DFT results

AgAuIn6Bi2 (space group P4mm) by DFT (r2SCAN) → incompressibility 37 GPa
TeICl (space group P21/m) by r2SCAN+D4 → D_calc 4.83 g/cm^3, E_hull (compound itself excluded from the hull) 73 meV/atom